According to r2SCAN+U, CuMg14FeO16 in Pmmm (remark: metallic, and in good metals electrons carry most of the heat) has a K/G of 1.49, a longitudinal wave velocity of 8.95 km s⁻¹, a transverse speed of sound of 5.32 km s⁻¹, a mean sound velocity vm of 5.89 km s⁻¹, a Debye temperature of 832 K and a κL,min of 2.5 W/mK.
At the r2SCAN+U level, Mn2VF6 in P4_2/mnm, No. 136 shows a K/G of 3.25, a longitudinal wave velocity of 5.94 km s⁻¹, a transverse speed of sound of 2.77 km s⁻¹, a mean sound velocity vm of 3.12 km s⁻¹, a Debye temperature of 396 K and a κL,min of 1.2 W/mK.
According to DFT (r2SCAN), Ag2In2GeS6 in Cc, No. 9 has a K/G of 2.13, a longitudinal wave velocity of 3.63 km s⁻¹, a transverse speed of sound of 1.95 km s⁻¹, a mean sound velocity vm of 2.18 km s⁻¹, a Debye temperature of 226 K and a κL,min of 0.51 W/mK.
According to DFT (r2SCAN), LuBiO4 in C2/c, No. 15 has a K/G of 2.57, a longitudinal wave velocity of 4.82 km s⁻¹, a transverse speed of sound of 2.44 km s⁻¹, a mean sound velocity vm of 2.74 km s⁻¹, a Debye temperature of 349 K and a κL,min of 0.99 W/mK.